DFT results

Task: estimate the MACE-MPA-0 (machine-learned potential) result for AlAuBa2O4 [P4/mmm].
Answer: lowest q = 0 optical phonon frequency ν_opt (minus sign if imaginary) -75.01 cm-1

Task: estimate the r²SCAN result for Mg2Pd5P [Pbam].
Answer: 4d-projected local density of states at the Fermi level per eV per palladium atom 0.27 and 3p-projected local density of states at the Fermi level per eV per phosphorus atom 0.43

Task: estimate the PET-MAD-S 1.6 (machine-learned potential) result for YGaN2 [P2/m].
Answer: lowest q = 0 optical phonon frequency ν_opt (minus sign if imaginary) -254.9 cm-1

Task: estimate the r²SCAN result for CoSiW [Pnma].
Answer: average volume per atom 12.4 Å³/atom

Q: What does r2SCAN+SOC give for NNb8 [P4_2/mnm]?
A: The DOS near EF (about ±0.4 eV) is 0.859 states/eV per atom.

Task: estimate the r²SCAN result for Rb4NaHg3F12 [Im-3m].
Answer: 5d-projected local density of states at the Fermi level per eV per mercury atom 0.61 and 2p-projected local density of states at the Fermi level per eV per fluorine atom 0.28

Q: What does r²SCAN give for AlCs2Li3O4 [Ibam]?
A: The Cs 5p orbital occupancy per atom is 5.9, the cesium 5p band centre (filled states only, valence band top at zero) is -7.62 eV, the Al 3p orbital occupancy per atom is 0.8, the aluminum 3p band centre (filled states only, valence band top at zero) is -2.34 eV, the O 2p orbital occupancy per atom is 5.4 and the oxygen 2p band centre (filled states only, valence band top at zero) is -1.24 eV.

Task: estimate the r²SCAN result for F7K2RbZn2 [I4/mmm] (T = 300 K).
Answer: phonon thermal conductivity (κph) 2.1 W/(m·K), lattice thermal conductivity without isotope scattering 2.1 W/(m·K), phonon thermal conductivity for a grain size of 100 nm 1.8 W/(m·K), lattice contribution to the thermal diffusivity 0.82 mm²/s, constant-volume volumetric heat capacity ρc_v 2.56 MJ/(m³ K) and heat-capacity-weighted anharmonic linewidth (% of frequency) 6.0

Task: estimate the r²SCAN result for NbWCr2 [Fm-3m].
Answer: volume scaling exponent of the magnetic moment 11.0 and bulk modulus 233 GPa

Task: estimate the r²SCAN result for Pt5GaSn [P4/mmm].
Answer: dip position in the reflection spectrum 580 nm and dip reflectivity R_dip 60 %

Q: What does r2SCAN-L give for Co2MoNi [I-4m2]?
A: The magnetic moment per atom is 0.51 μB per atom.

Task: estimate the HSE06 + spin-orbit coupling result for AlBMo MAB phase.
Answer: intrinsic S at T = 300 K (DOS scattering model) -10 uV/K, intrinsic S at T = 600 K (DOS scattering model) -14 uV/K and intrinsic S at T = 900 K (DOS scattering model) -16 uV/K

Task: estimate the N12 result for a (100)-oriented surface of In3MgY4 [I4/mmm] (film thickness 7.9 Å).
Answer: DOS near EF (about ±0.2 eV) 1.123 states/eV per atom

Task: estimate the r²SCAN result for Sc3PdCu8 [P3m1].
Answer: intensity reflection coefficient at 450 nm 51 %, intensity reflection coefficient at 550 nm 51 %, intensity reflection coefficient at 633 nm 55 % and intensity reflection coefficient at 650 nm 55 %

Q: What does r²SCAN give for In2MnPd3 [P4/mmm]?
A: The zz component of the Mn electric-field-gradient tensor in its principal axis system is 1.77 ×10²¹ V/m², the asymmetry parameter of the electric field gradient at Mn is 0.00, the Mn quadrupolar coupling constant CQ (absolute value) is 14.1 MHz, the max. NQR freq. (Mn) is 4.23 MHz, the zz component of the In electric-field-gradient tensor in its principal axis system is -2.04 ×10²¹ V/m² and the asymmetry parameter of the electric field gradient at In is 0.00.

Task: estimate the PBEsol+SOC result for a (11-20)-oriented surface of O2Pu2S [P-3m1] (film thickness 7.6 Å).
Answer: surface energy per unit area 1.07 J m⁻²

Task: estimate the r2SCAN+rVV10 result for ClGeI [Pnma].
Answer: chlorine 3p band centre (filled states only, valence band top at zero) -2.85 eV

Q: What does r2SCAN+U give for tetragonal spinel MnO4V2 [I4_1/a]?
A: The magnetic moment per atom is 0.14 μB per atom.
Experiment gives MnO4V2 (spinel, Fd-3m) a saturation moment per atom of 0.3 μB (4.2 K).

Task: estimate the r2SCAN+rVV10 result for C7H10FO7PS [P-1].
Answer: E above hull 188 meV per atom, cohesive energy (E_coh) 4.67 eV/atom and ρ 1.87 g/cm³

Q: What does r2SCAN+rVV10 give for AlInP2(112) (P-4m2) [zincblende (110)] on a MoS2(0001) (P6_3/mmc) substrate?
A: The work of separation per unit area is 0.27 J m⁻², the minimum distance across the interface d_min is 3.28 Å and the interface dipole potential is -0.05 eV.

Q: What does r²SCAN give for La2PtO4 [Cmce]?
A: The position of the strongest infrared absorption band is 317 cm-1, the IR intensity of the most intense mode is 1211 km/mol, the ΣI_IR is 5871 km/mol and the highest LO frequency of the IR-active modes is 585 cm-1.

Q: What does TM give for MgLaSn [P31m]?
A: The DOS near EF (about ±0.4 eV) is 0.769 states/eV per atom.

Task: estimate the r2SCAN+rVV10 result for Se2TbTl [R-3m].
Answer: distance between the nearest terbium and selenium atoms 2.87 Å and distance between the nearest thallium and selenium atoms 3.29 Å

Q: What does r²SCAN give for BCa2Ir2Sn2 [C2/m]?
A: The N(EF) with SOC is 0.30 per eV per atom.